Calculations on the (101) surface of ErRh3Be2 (space group Imma) with PBEsol yield a specific surface energy of 2.1 J/m2. Calculations on a (010) slab of lithium calcium nickel nitride LiCa<sub>6</sub>Ni<sub>5</sub>N<sub>6</sub> (space group P2/m) with PBEsol yield a specific surface energy of 1.4 J/m2. Calculations on the (010) surface of Ba2AgCu (space group P21/m) (9.3 Å film) with HSE06 (remark: doubtful: it includes the strain energy of another functional's geometry) yield a specific surface energy of 0.4 J/m2. With r2SCAN, we obtain for a (311) slab of TiIrSn intermetallic (space group F-43m) a specific surface energy of 1.5 J/m2. Calculations on a (10-11) slab of calcium zinc arsenide CaZn<sub>2</sub>As<sub>2</sub> (space group P-3m1) (terminated by Zn over As) with r2SCAN yield a specific surface energy of 0.5 J/m2. With PBEsol, we obtain for the (100) surface of CoSn2 (space group I4/mcm) (12.6 Å film) a specific surface energy of 1.0 J/m2. With r2SCAN, we obtain for a (10-10) slab of magnesium beryllium nitride MgBe<sub>2</sub>N<sub>2</sub> (space group P6<sub>3</sub>/mmc) (remark: may be polar) a specific surface energy of 2.9 J/m2. Calculations on a (101) slab of NbCo<sub>3</sub>Al<sub>2</sub> intermetallic (space group P4/mmm) (10.6 Å film) with PBEsol yield a specific surface energy of 3.0 J/m2. Calculations on a (001) slab of titanium(II) selenide (TiSe) (space group Pnma) (terminated by Se over Ti) with r2SCAN yield a specific surface energy of 1.0 J/m2. Calculations on a (112) slab of Sr<sub>3</sub>Ca<sub>2</sub>Ge<sub>2</sub>N<sub>6</sub> (space group C2/c) with r2SCAN yield a specific surface energy of 1.1 J/m2. With r²SCAN+U, we obtain for a (001) slab of magnesium zinc manganese oxide Mg<sub>6</sub>ZnMnO<sub>8</sub> (space group P4/mmm) a specific surface energy of 0.9 J/m2. Calculations on a (021) slab of Y<sub>2</sub>Mg intermetallic (space group Cmcm) (terminated by Mg over Y) with r2SCAN yield a specific surface energy of 1.0 J/m2. Calculations on a (102) slab of SrCoGa<sub>4</sub> intermetallic (space group Pmma) (no spin) with PBEsol yield a specific surface energy of 1.1 J/m2. With PET-OMat-S (machine-learned potential), we obtain for a (110) slab of ZrAgZn<sub>2</sub> intermetallic (space group Fm-3m) (6.8 Å film) a specific surface energy of 1.2 J/m2. Calculations on the (110) surface of V8Ir (space group I4/mmm) (18.8 Å film) with optPBE-vdW (remark: doubtful: it includes the strain energy of another functional's geometry) yield a specific surface energy of 2.9 J/m2. Calculations on a (0001) slab of Ta<sub>4</sub>Fe<sub>3</sub> intermetallic (space group P6/mmm) with r2SCAN yield a specific surface energy of 3.0 J/m2. With r²SCAN+rVV10, we obtain for a (100) slab of Fr<sub>3</sub>KPt<sub>2</sub>BiSb<sub>3</sub> (space group P2<sub>1</sub>/m) (remark: perhaps lowered by a distortion) a specific surface energy of 0.3 J/m2. With r²SCAN+rVV10, we obtain for a (11-1) slab of Tl<sub>6</sub>HgTcP<sub>8</sub>O<sub>16</sub>F<sub>16</sub> (space group C2/m) (remark: perhaps lowered by a distortion) a specific surface energy of 0.2 J/m2. Calculations on the (100) surface of K2NaFeO3 (space group C2/m) with r2SCAN yield a specific surface energy of 0.6 J/m2. Calculations on the (001) surface of La2YHfAs4 (space group P2/m) (ending in half a plane of La over 2 As) with r²SCAN+rVV10 yield a specific surface energy of 1.7 J/m2. Calculations on a (131) slab of magnesium vanadium oxide Mg<sub>5</sub>VO<sub>6</sub> (space group C2/m) with r²SCAN+U yield a specific surface energy of 1.1 J/m2. Calculations on a (02-21) slab of MoTc intermetallic (space group P-3m1) with r²SCAN+rVV10 yield a specific surface energy of 3.4 J/m2. With r2SCAN, we obtain for a (010) slab of yttrium germanide YGe<sub>2</sub> (space group Cmmm) (terminated by Ge over Y, Ge and Ge) a specific surface energy of 0.7 J/m2. With r²SCAN+rVV10, we obtain for a (331) slab of ordered InAs<sub>0.125</sub>P<sub>0.875</sub> (space group F-43m) (remark: may be polar) a specific surface energy of 1.0 J/m2.